DFT results

SrBe₂PAs [I4mm, tetragonal] was studied in PBEsol, where its minimum optical phonon frequency ω_min at the Γ point (imaginary modes negative) equals 96.86 cm^-1.
YAuAl₄Ge₂ [R3̄m, rhombohedral] was studied in r2SCAN, where its shortest Au–Al distance equals 2.56 angstrom, its shortest Al–Ge distance equals 2.58 angstrom and its shortest Y–Ge distance equals 2.98 angstrom.
Within r2SCAN+rVV10, the NiSi(210)/Pb(111) interface is found to have a work of separation (WoS) of 1.59 J m⁻², a W_ad (capped at 2γ_metal) of 0.93 J m⁻², a Young contact angle θ_Y of 0 ° and an interfacial distance of 1.89 angstrom.
Within PET-OMat-S (machine-learned potential), ordered CoAl₀.₅Ga₀.₅Ge [P2₁/c, monoclinic] (2 + 2 superlattice) is found to have a bulk elastic modulus of 115 GPa.
Within r2SCAN, AmAgZnP₂ [P3m1, trigonal] is found to have a V_zz(Ag) of 0.98 ×10²¹ V/m², an EFG asymmetry (Ag) of 0.00, a V_zz(Zn) of -0.38 ×10²¹ V/m², an EFG asymmetry (Zn) of 0.00, a magnitude of the Zn quadrupole coupling constant of 1.13 MHz and a maximum zinc nuclear quadrupole resonance (NQR) frequency of 0.338 MHz.
Within HSE06, A-site-ordered spinel CuGaCr₄S₈ is found to have a calculated lowest direct bandgap of 1.63 eV.
Sr3Sn2O7 [Cmcm] was studied in G0W0 with spin-orbit coupling, where its calculated energy band gap equals 4.7 eV.
Within HSE06, Fe_{Mg} in ordered Mg₀.₂₅Hg₀.₂₅Zn₀.₅S [I4̄2m, tetragonal] is found to have a donor level (+1/0) above E_v of 0.79 eV and a donor level (+1/0) below E_c of 1.89 eV.
Within r2SCAN, KSeO₂Cl [P2₁/m, monoclinic] is found to have a m_e* along a of 0.21 m₀ and an effective mass of electrons along the crystallographic b axis of 4.6 m₀.
a trigonal Er₂O₂Se(0001)/tetragonal PbTiO₃(100) junction was studied in r2SCAN+rVV10 with HSE06 band edges (remark: 4f levels left out), where its valence band discontinuity ΔE_v (positive if higher in Er₂O₂Se) equals 1.45 eV and its conduction band discontinuity ΔE_c (positive if higher in Er₂O₂Se) equals 1.57 eV.
Experiment gives Cu2ZnGeSe4 (tetragonal) a band gap of 1.63 eV. Within PBE0, stannite Cu₂ZnGeSe₄ is found to have a calculated energy band gap of 1.5 eV.
Within PBEsol, Hf₄CN₃ [Pmmm, orthorhombic] is found to have an elastic shear modulus of 182 GPa and a Young modulus of 447 GPa.
In the lab, AgGaSnSe4 (tetragonal) shows a density of 5.419 g/cm³ (calculated from X-ray cell). AgGaSnSe₄ [I4̄, tetragonal] was studied in r2SCAN+rVV10, where its distance to the convex hull equals 11 meV atom⁻¹, its cohesion energy equals 3.40 eV per atom, its calculated density equals 5.44 g/cm3 and its DFT+SOC formation energy equals -0.470 eV per atom.
Within r2SCAN, Zr₄PdC₂ [Cmcm, orthorhombic] is found to have an elastic constant C11 of 309 GPa, an elastic constant C12 of 125 GPa, an elastic constant C13 of 93.7 GPa, an elastic constant C22 of 278 GPa, an elastic constant C23 of 112 GPa and an elastic constant C33 of 272 GPa.
cubic HfO₂(110)/cubic Lu₂O₃(110) was studied in r2SCAN+rVV10, where its work of interfacial separation equals 3.48 J m⁻², its shortest distance across the interface equals 2.06 angstrom and its interface dipole equals 0.95 eV.
MgRhBi2 [P-3m1] was studied in r2SCAN, where its bulk elastic modulus equals 69 GPa.
Within r2SCAN+rVV10, hexagonal Ti₅Si₃(101̄0)/β-In₂S₃(001) (remark: this method failed a lab check: work of separation) is found to have a work of interfacial separation of 2.84 J m⁻².
Ta₂Rh₃Pt₄ [C2/m, monoclinic] was studied in r2SCAN, where its shortest Ta–Rh distance equals 2.68 angstrom, its minimum Pt–Pt interatomic distance equals 2.73 angstrom and its shortest Rh–Pt distance equals 2.75 angstrom.
Experiment gives unstrained AlAsO4 (trigonal, P3121) a refractive index of 1.596 (at 589.6 nm). Within HSE06+BSE, AlAsO₄ [I4̄, tetragonal] (+3% biaxial strain in the (001) plane) is found to have an exciton binding energy (lowest direct state) of 1.918 eV, an energy of the first bright exciton of 5.409 eV and a n_BSE(589 nm) of 1.577.
Sc6Ni5Ir [Cmmm] was studied in r2SCAN, where its imaginary part of the dielectric constant due to interband transitions at 0.5 eV equals 49, its imaginary part of the dielectric constant due to interband transitions at 0.75 eV equals 26, its imaginary part of the dielectric constant due to interband transitions at 1 eV equals 15, its imaginary part of the dielectric constant due to interband transitions at 1.25 eV equals 9.4, its imaginary part of the dielectric constant due to interband transitions at 1.5 eV equals 8.0 and its imaginary part of the dielectric constant due to interband transitions at 2 eV equals 6.6.
Cr₄Al₃ [I4/mmm, tetragonal] (-0.8% biaxial strain in the (001) plane) was studied in PBEsol+DMFT, where its max. long-lived d moment (PM state) equals 0.659 Bohr magnetons, its largest instantaneous d-shell magnetic moment equals 2.137 Bohr magnetons and its mass enhancement factor equals 1.563.
NaCa₂MnBr₈ [P2/m, monoclinic] was studied in r2SCAN+U+rVV10 shifted to the HSE06 gap, where its n_∞ equals 2.05, its ε_inf equals 4.22, its optical constant n at 589 nm equals 1.88, its birefringence in the long-wavelength limit equals 0.370, its optical birefringence at 589 nm equals 0.289 and its direct optical absorption onset E_onset at 1 μm⁻¹ equals 1.25 eV.
Within PBEsol, SnC [R3m, rhombohedral] is found to have a minimum optical phonon frequency ω_min at the Γ point (imaginary modes negative) of 13.60 cm^-1.
A chemically disordered alloy of Ru₀.₅Re₀.₅ [P6₃/mmc, hexagonal] was studied in r2SCAN, where its average Ru–Ru nearest-neighbor distance equals 2.70 angstrom, its average nearest-neighbor distance d(Ru–Re) equals 2.71 angstrom and its average Re–Re nearest-neighbor distance equals 2.72 angstrom.